Simulation summary

RuSF2 (P21) by r2SCAN+rVV10 (remark: the magnetic order is undecided) → net magnetic moment 0.25 μB per atom
K3TmF6 (P21/c) by r²SCAN (remark: 4f levels left out) → energy above hull 15 meV/atom, density 3.67 g/cm³